First-principles data

1. Pd6La2Si [R-3m, no. 166]: r²SCAN unscreened Drude plasma energy 3.84 eV, lowest principal unscreened plasma frequency 3.27 eV, lowest volume plasmon energy Ep 10.65 eV, solar-weighted absorptance of an optically thick sample 47 %, visible light transmission (VLT) through a 10 nm film 27 %, width of the photon-energy range with hyperbolic dispersion 0.00 eV
2. C12H12CuN2O6S [C2/c]: HSE06 calculated bandgap energy 3.54 eV
3. Ta3HfSi2 [Fmm2, no. 42]: PBEsol DOS near EF (about ±0.4 eV) 0.555 states/eV per atom
4. Hg2SrF8 [I-4, no. 82], temperature: 300: r²SCAN relative weight of four-phonon processes in the scattering of heat-conducting phonons at 300 K (r2SCAN Boltzmann transport) 16.1 %, Λ at κ_cum/κL = 0.5 (r2SCAN phonon BTE, 300 K) 3.0 nm
5. Y3IrO6 [R-3], Y vacancy: r2SCAN with HSE06 band edges (remark: further charges may be stable) double acceptor level (−1/−2) above Ev 1.31 eV, double acceptor level (−1/−2) below Ec 2.54 eV, triple acceptor level (−2/−3) above Ev 1.75 eV, triple acceptor level (−2/−3) below Ec 2.10 eV
6. Co3Mn4Cr [P4/mmm, no. 123]: r²SCAN free-carrier plasma frequency 2.68 eV, Fermi-surface rms average of vF 2.47 ×10⁵ m/s, bulk resistivity × electron mean free path 20.1 ×10⁻¹⁶ Ω m², min. plasma freq. 2.38 eV, plasma frequency along the direction where it is highest 2.82 eV, best-axis ρλ 17.7 ×10⁻¹⁶ Ω m²
7. SrICl [P21/m, no. 11]: r2SCAN+rVV10 atomic volume 37.0 Å^3/atom
8. Zn4CdSe4S [R3m, no. 160], bands: hse06, direction: fastest, kelvin: 300, field: 20, length: 50: ensemble Monte Carlo (on r2SCAN's valleys corrected by HSE06) transient electron drift velocity averaged over the initial 50 nm at 20 kV/cm 0.98 10⁷ cm/s, μe along the field (Monte Carlo) 790 cm² V⁻¹ s⁻¹